Computed values

Calculations on BeSeO3·H2O (No. 19) with r²SCAN yield a formation enthalpy of -1.45 eV atom⁻¹.